Computed values

[PET-MAD-S 1.6 (machine-learned potential)] HfZr4WN6 in P3m1: bulk modulus = 236 GPa